First-principles data

Crystal & Symmetry & Theory & Remark & Result \\
\hline
Ge₄S₃Te & R3m & r²SCAN & - & cell volume (hexagonal axes) 607.3 Å³; number of formula units Z 3 \\
PtSSe & P-3m1 & rev-vdW-DF2 & - & cell volume (12 atoms) 240.2 Å³ \\
Zr₃TiZn₄ & P4/mmm & r²SCAN & - & volume of the conventional unit cell 140.6 Å³; number of formula units Z 1 \\
AlB2As2Sb & P3m1 & HSE & - & volume of the unit cell 108.7 Å³; number of atoms in the cell 6; volume per atom 18.12 Å³ \\
ZnAlON & Pmc21 & r²SCANh & - & cell volume 87.68 Å³; number of atoms in the cell 8; volume per atom 10.96 Å³ \\
Pb2YSbO6 & C2/c & r²SCAN & - & unit-cell volume (Z = 4) 578.4 Å³; volume per atom 14.46 Å³ \\
HgAl₂Te₄ & I-4 & HSE06+D3 & - & cell volume (14 atoms) 427.3 Å³ \\
Si2GeC & I212121 & PET-OMat-S (machine-learned potential) & - & unit cell volume (16 atoms) 248.8 Å³; volume per atom 15.55 Å³ \\
Nb₄MnCrB₄ & P4/m & MACE-MPA-0 (machine-learned potential) & - & volume of the unit cell 114.7 Å³; number of atoms in the cell 10 \\
K2SrMgBr6 & P21/c & r²SCAN+rVV10 & - & volume of the unit cell 635.8 Å³; number of formula units Z 2 \\
Pt₂Ga₃ & P-3m1 & r²SCAN & - & volume of the conventional unit cell (5 atoms) 81.80 Å³; volume per atom 16.36 Å³ \\
Tl₃InP₂Bi₂ & C2 & HSE & - & unit cell volume 525.2 Å³; number of atoms in the cell 16 \\
Ca₂HgO₃ & R-3m & LDA & - & cell volume V (hexagonal axes, Z = 3) 273.8 Å³ \\
ordered GeZr₀.₅Ti₀.₅O₃ & P4mm & SevenNet-0 (machine-learned potential) & - & cell volume V (10 atoms) 135.1 Å³ \\
TaHS₂ & Cm & r²SCAN+D3 & - & unit cell volume (Z = 6) 363.6 Å³ \\
CoRuCu10 & Pm & r²SCAN & doubtful & volume of the conventional unit cell (12 atoms) 140.6 Å³ \\
full-Heusler Ni₂MnSn & - & WC & - & unit-cell volume 212.7 Å³; number of atoms in the cell 16 \\
B2 TmCd & - & r²SCAN+D3 & - & unit cell volume (Z = 1) 48.40 Å³ \\
YRhAuCu & Pmmm & GGA-PBEsol & - & conventional cell volume (4 atoms) 65.79 Å³ \\
ZnMn₂Se₄ & Fd-3m & r²SCANh & - & conventional cell volume 1219 Å³; number of formula units Z 8 \\
alpha-germanium(II) sulfide & - & rev-vdW-DF2 & - & unit cell volume 167.2 Å³; number of formula units Z 4; volume per atom 20.91 Å³ \\
Sc2Zr2Ge3Se & Cmcm & r²SCAN & - & volume of the unit cell 616.6 Å³; number of formula units Z 4 \\
Gd₂SnO₄ & P2₁/c & r²SCAN+rVV10 & - & unit cell volume (Z = 4) 441.3 Å³ \\
Al2TeSe & R3m & SevenNet-l3i5+D3(BJ) (machine-learned potential) & - & cell volume V (hexagonal axes) 344.4 Å³; number of atoms in the cell 12 \\